formula, space group, case, method, remark, result, expt.
V₃Se, "I4̄2m, No. 121", -, r²SCAN, -, ρ 7.06 g cm⁻³; energy relative to the most stable decomposition products 225 meV atom⁻¹; energy of cohesion 4.44 eV/atom; electronic DOS g(EF) 0.82 per eV per atom, -
Sr₁₅W₈PoO₄₀, "P1, No. 1", -, r²SCAN, -, ρ 6.74 g cm⁻³; energy relative to the most stable decomposition products 48 meV atom⁻¹; energy of cohesion 6.07 eV/atom, -
NaGaAs, "C2/m, No. 12", -, r²SCAN, -, ρ 4.250 g cm⁻³; avg. NN distance rNN 2.638 Å; a 10.10 Å; unit-cell edge length b 3.908 Å; c 7.617 Å; lattice parameter β (conventional cell) 119.4 °, -
CdHg3S2TeSe, Imm2, Imm2 order with 50% unlike pairs, r²SCAN, -, ρ 7.021 g cm⁻³; avg. NN distance rNN 2.625 Å; a 8.702 Å; unit-cell edge length b 8.715 Å; c 12.29 Å, -
LiIr₂Sn₂Ge₂, "R3̄m, No. 166", -, r²SCAN, -, ρ 10.65 g cm⁻³; energy relative to the most stable decomposition products 48 meV atom⁻¹; energy of cohesion 4.61 eV/atom; electronic DOS g(EF) 0.20 per eV per atom, -
Ra₄GeSiS₈, "Pmc2₁, No. 26", -, r2SCAN+rVV10, -, ρ 5.39 g cm⁻³; energy relative to the most stable decomposition products 0 meV atom⁻¹; energy of cohesion 4.65 eV/atom, -
CdAs₂Cl₂, "R3̄m, No. 166", -, r2SCAN+D4, -, ρ 4.31 g cm⁻³; energy relative to the most stable decomposition products 28 meV atom⁻¹, -
Sc₄O₄Se₃, "Amm2, No. 38", -, r²SCAN, -, ρ 4.75 g cm⁻³, -
CaPtSi, "P2₁3, No. 198", -, r²SCAN, -, ρ 6.85 g cm⁻³; energy relative to the most stable decomposition products -34 meV atom⁻¹; energy of cohesion 5.22 eV/atom; electronic DOS g(EF) 0.18 per eV per atom, -
CrB-type ScSi, Cmcm, -, r²SCAN, -, ρ 3.35 g cm⁻³; energy relative to the most stable decomposition products -78 meV atom⁻¹; energy of cohesion 5.22 eV/atom; electronic DOS g(EF) 0.49 per eV per atom, density 3.363 g/cm³ (X-ray)
CaVSiO₅, "P2₁/c, No. 14", -, r²SCAN, -, ρ 3.66 g cm⁻³; energy relative to the most stable decomposition products -6 meV atom⁻¹; energy of cohesion 6.26 eV/atom, -
W₅₅Mo₄₅ glass (at.%), -, -, r²SCAN, a learned potential made the glass; some cells are partly ordered, mass density 14.7 g cm⁻³, -
Mn₅PdS₈, "C2/m, No. 12", -, r2SCANh, -, ρ 3.96 g cm⁻³; energy relative to the most stable decomposition products 112 meV atom⁻¹, -
MgNb₂N₄, "P3, No. 143", -, r²SCAN, -, ρ 4.56 g cm⁻³; energy relative to the most stable decomposition products 138 meV atom⁻¹; energy of cohesion 5.87 eV/atom; electronic DOS g(EF) 0.16 per eV per atom, -
Cs₂AgSbBr₆ double perovskite, "Fm3̄m, No. 225", -, r2SCAN+rVV10, -, ρ 4.69 g cm⁻³; energy relative to the most stable decomposition products -4 meV atom⁻¹; energy of cohesion 2.88 eV/atom, -
AgIn₃As₂Se₂, "P4̄m2, No. 115", -, r²SCAN, -, ρ 5.57 g cm⁻³; energy relative to the most stable decomposition products 7 meV atom⁻¹; energy of cohesion 3.06 eV/atom, -
CeCu2Sn2, P4/nmm, -, r²SCAN, -, ρ 7.93 g cm⁻³, -
CsAl₃Te₅, "P2₁/c, No. 14", -, r2SCAN+rVV10, -, ρ 4.27 g cm⁻³; energy relative to the most stable decomposition products -7 meV atom⁻¹; energy of cohesion 3.47 eV/atom, -
Pt₂Sn₅, "R3̄m, No. 166", -, r²SCAN, -, ρ 9.80 g cm⁻³; energy relative to the most stable decomposition products 66 meV atom⁻¹; energy of cohesion 4.23 eV/atom; electronic DOS g(EF) 0.36 per eV per atom, -
CdTeI, "C2/m, No. 12", -, r²SCAN, -, ρ 5.21 g cm⁻³; energy relative to the most stable decomposition products 20 meV atom⁻¹; energy of cohesion 2.06 eV/atom, -
Fe₂TiO₅, "C2/c, No. 15", -, r2SCAN+U, -, ρ 4.74 g cm⁻³; energy relative to the most stable decomposition products 32 meV atom⁻¹, "density 4.81 g/cm³ (monoclinic, V3O5 type, single crystal, directly measured density, not X-ray)"
(HfO₂)₀.₆₄₉(Y₂O₃)₀.₁₆₉(La₂O₃)₀.₁₂₂(Al₂O₃)₀.₀₆₁ glass, -, -, r2SCAN+rVV10, a learned potential made the glass, mass density 7.390 g cm⁻³; elastic modulus 121.546 GPa; average cation coordination number 6.359; average bond distance 2.214 Å; formation energy per atom (E_form) -3.737 eV/atom, -
LiZrTiTaC₂S₂, "R3m, No. 160", nonmagnetic calculation, r²SCAN, -, ρ 6.34 g cm⁻³; energy of cohesion 6.41 eV/atom; electronic DOS g(EF) 0.18 per eV per atom, -
TiMn₆Al₅, "Immm, No. 71", -, r²SCAN, -, ρ 4.98 g cm⁻³; energy relative to the most stable decomposition products 17 meV atom⁻¹; energy of cohesion 3.81 eV/atom; electronic DOS g(EF) 0.47 per eV per atom, -
PbSiS₄, "I4̄, No. 82", -, r²SCAN, -, ρ 3.779 g cm⁻³; avg. NN distance rNN 2.192 Å; a 5.828 Å; c 9.405 Å; mean bond length between the Pb site and its 4 nearest neighbours 2.540 Å, -
B2 ZrCo, "Pm3̄m, No. 221", nonmagnetic calculation, r2SCAN+rVV10, -, ρ 7.96 g cm⁻³; energy of cohesion 5.61 eV/atom; electronic DOS g(EF) 1.15 per eV per atom, ZrCo (Pm-3m): density 7.7 g/cm³
TaO, "Pm3̄m, No. 221", -, GGA-PBEsol, -, ρ 13.33 g cm⁻³; energy relative to the most stable decomposition products -11 meV atom⁻¹; electronic DOS g(EF) 0.31 per eV per atom, -
Ca₂RuO₄, "Pbca, No. 61", -, r²SCAN, -, ρ 4.56 g cm⁻³; energy relative to the most stable decomposition products 21 meV atom⁻¹; energy of cohesion 5.50 eV/atom, -
CuHfN2, I41/amd, -, r²SCAN, -, ρ 9.894 g cm⁻³; avg. NN distance rNN 2.125 Å; a 4.207 Å; c 10.24 Å; mean bond length between the Cu site and its 4 nearest neighbours 2.125 Å, -
Pb₂YSbO₆, "P2₁/c, No. 14", -, r²SCAN, -, ρ 8.25 g cm⁻³; energy relative to the most stable decomposition products 12 meV atom⁻¹; energy of cohesion 4.98 eV/atom, -
MgVMo₃N₆, "P6̄c2, No. 188", -, r²SCAN, -, ρ 6.72 g cm⁻³; energy relative to the most stable decomposition products 1 meV atom⁻¹; energy of cohesion 5.60 eV/atom; electronic DOS g(EF) 0.06 per eV per atom, -
H₂S₅, "C2/c, No. 15", -, r2SCAN+D4, -, ρ 1.86 g cm⁻³; energy relative to the most stable decomposition products 40 meV atom⁻¹, -